Q: What does r2SCAN+U shifted to the HSE06 gap give for MgV$_{4}$O$_{8}$ in C2, No. 5?
A: The theoretical onset above band gap is 0.13 eV, the onset of direct absorption at 10 per μm is 2.18 eV, the direct absorption at 589 nm is 2.0 per μm and the efficiency of an ideal solar cell 0.5 μm thick by direct absorption is 19.2 %.

Q: What does r2SCAN+rVV10 shifted to the HSE06 gap give for Nb$_{3}$SBr$_{3}$Cl$_{4}$ in P3m1, No. 156?
A: The theoretical onset above band gap is 0.00 eV, the onset of direct absorption at 10 per μm is 1.91 eV and the efficiency of an ideal solar cell 0.5 μm thick by direct absorption is 30.0 %.

Q: What does r2SCAN+rVV10 shifted to the HSE06 gap give for Cm2GeCl2 in P-3m1?
A: The theoretical onset above band gap is 0.24 eV, the onset of direct absorption at 10 per μm is 0.92 eV, the direct absorption at 589 nm is 20 per μm and the efficiency of an ideal solar cell 0.5 μm thick by direct absorption is 13.2 %.

Q: What does r2SCAN+rVV10 shifted to the HSE06 gap give for Ca$_{5}$Te$_{4}$Se in Immm, No. 71?
A: The theoretical onset above band gap is 1.06 eV, the onset of direct absorption at 10 per μm is 3.51 eV, the direct absorption at 589 nm is 0.00 per μm and the efficiency of an ideal solar cell 0.5 μm thick by direct absorption is 1.7 %.